Simulation summary

At the r2SCAN+rVV10 level, C4H9Cl2N3Pt (space group C2/c) shows a cohesive energy with spin-orbit coupling of 4.24 eV/atom.
According to r2SCAN, YPtF7 (space group P21/c) has a cohesive energy with spin-orbit coupling of 4.58 eV/atom.
At the r2SCAN level, NaY2IrO6 (space group P21/c) shows a cohesive energy with spin-orbit coupling of 5.80 eV/atom.
At the r2SCAN level, PtBe5 (space group F-43m) shows a cohesive energy with spin-orbit coupling of 4.51 eV/atom.